Computed values

## O5 Ra3 Se1 Y2 (space group P4/mmm)
r2SCAN meta-GGA results
magnetic moment: 0.00 μB/formula unit

## F4 I1 Na1 (space group I4/mcm)
r2SCAN meta-GGA results
net magnetic moment per f.u.: 0.00 μB

## B1 Ca2 Cl1 N2 (space group R-3m)
r2SCAN meta-GGA results
magnetic moment: 0.00 μB per formula unit

## Lu1 O9 Ru3 (space group P21/m)
r2SCAN meta-GGA results
total magnetic moment: 0.00 μB/formula unit